First-principles data

[r2SCAN with HSE06 band edges] chalcopyrite GaAlN2, point defect H_{i}, at the allowed chemical potentials that minimize its formation energy: formation energy with Fermi level in mid gap = 2.00 eV
[r2SCAN with HSE06 band edges] Hg2CdZnS4 (I-42m), point defect V_{Zn}, at the allowed chemical potentials that minimize its formation energy: formation energy with Fermi level in mid gap = 1.70 eV
[r2SCAN with HSE06 band edges] MgAl2SiN4 (I-42m), point defect V_{Si}, at the allowed chemical potentials that minimize its formation energy (remark: further charges may be stable): formation energy with Fermi level in mid gap = 8.38 eV
[r2SCAN+rVV10 with HSE06 band edges] Rb2GeS3 (C2/m), Sb on Ge's site, in the growth that favours it most: formation energy with Fermi level in mid gap = 1.01 eV
[r2SCAN with HSE06 band edges] MgP4 (P21/c), point defect Se_{P}, lattice site 4e (0.25, 0.21, 0.75), growth environment where the defect forms most readily: formation energy with Fermi level in mid gap = 1.14 eV
[r2SCAN+rVV10 with HSE06 band edges] GeSiS3 (P21/c), point defect S_{Si}, at the allowed chemical potentials that minimize its formation energy: formation energy with Fermi level in mid gap = 2.98 eV
[r2SCAN+rVV10 with HSE06 band edges] GaSe2 (P1), I on Se's site, site 1a at 0.4 0.49 0.43, in the growth that favours it most: formation energy with Fermi level in mid gap = 1.70 eV
[r2SCAN with HSE06 band edges] Na2BeSiO4 (P21/c), point defect H_{i}, at the allowed chemical potentials that minimize its formation energy: formation energy with Fermi level in mid gap = 1.48 eV
[r2SCAN with HSE06 band edges] MgZn2S3 (Imm2), point defect N_{S}, 2b site (0, 0.5, 0.23), under growth conditions most favorable to the defect: formation energy with Fermi level in mid gap = 1.56 eV
[r2SCAN+rVV10 with HSE06 band edges] HgCd7Te8 (F-43m), Li on Cd's site, site 24g at 0.0 0.25 0.25, in the growth that favours it most: formation energy with Fermi level in mid gap = 0.25 eV
[r2SCAN+rVV10 with HSE06 band edges] BaMg2P2 (P-3m1), point defect H_{i}, at the allowed chemical potentials that minimize its formation energy: formation energy with Fermi level in mid gap = 1.24 eV
[r2SCAN+rVV10 with HSE06 band edges] CdInAsS (R3m), point defect H_{i}, at the allowed chemical potentials that minimize its formation energy: formation energy with Fermi level in mid gap = 1.34 eV